First-principles data

BaSrZr₂O₆ [P4/mmm, no. 123]
functional: BLYP
unit cell volume (10 atoms): 152.7 Å³

ZrSnS₄ [P2/m, no. 10]
functional: PET-MAD-S 1.6+D3(BJ) (machine-learned potential)
unit cell volume (Z = 1): 138.0 Å³
volume per atom: 23.00 Å³

BiGaO₃ [Cmc2₁, no. 36]
functional: r2SCAN
unit cell volume (40 atoms): 517.6 Å³

HfNi₃ [R3̄m, no. 166]
functional: PBEsol
unit cell volume (hexagonal axes): 447.7 Å³
number of atoms in the cell: 36